Formula & Symmetry & Case & Method & Remark & Result \\
\hline
rhombohedral Hf₂Ga₂C & R-3m, No. 166 & - & PBEsol & - & E_f -0.59 eV atom⁻¹ \\
spinel Ni₃O₄ & - & - & r2SCAN & - & DOS spin polarization at EF -100 % \\
a-SiO₁.₆₃₄N₀.₂₄₄ & - & - & r2SCAN+rVV10 & a learned potential made the glass & amorphous limit of thermal conductivity (Cahill–Pohl) at 300 K 1.2 W/mK; high-temperature minimum thermal conductivity (Cahill model) 1.4 W/mK; vL 6.78 km s⁻¹; shear wave velocity 4.00 km s⁻¹ \\
tetragonal Ba₄Mn₂Hf₂O₁₁ & P4₂/mmc, No. 131 & - & r2SCAN & - & B0 148 GPa \\
triclinic MgMo₃S₄ & P-1, No. 2 & - & r2SCAN & - & high-frequency relative permittivity 11.5; ε0 − ε∞ 7.73; n 3.39; refractive index anisotropy (Δn) 0.279; below-gap reflectance 0.296; electronic part of the polarisability (αel) 26.3 Å³ per formula unit \\
cubic Ac₂U₂O₇ & Fd-3m, No. 227 & - & r2SCAN+U & - & electron density-of-states effective mass 0.60 m_0; effective density of states at the conduction band edge at 300 K 1.2e+19 cm⁻³; energy separation to the next conduction band of the same spin 0.61 eV; hole effective mass 33 m_0; effective hole mass for density of states calculations 16 m_0; effective density of states in the valence band at 300 K 1.5e+21 cm⁻³ \\
Hf5MnSb3 & P63/mcm & (11-20) surface & r2SCAN & - & work function 4.22 eV \\
tetragonal MnPt (001) deposited on orthorhombic Rb₂P₃ (011) & - & - & r2SCAN+rVV10 & - & shortest interfacial contact distance 2.29 Å; interface dipole 3.06 eV \\